Calculated properties

GGA-PBEsol run on Th3P4-type La₃Te₄ finished: unit cell volume (Z = 4) = 864.1 Å³